DFT results

Within r²SCAN, Au1 Co1 Hf4 P2 (space group Pm, no. 6) is found to have a Co spin moment magnitude (with SOC) of 0.30 μ_B.